Simulation summary

Compound & Symmetry & Method & Remark & Total magnetic moment per formula unit [μB] \\
\hline
RbKRhF$_6$ & F$\bar{4}$3m, cubic & DFT (PBE) & another spin order may be lower & 1.00 \\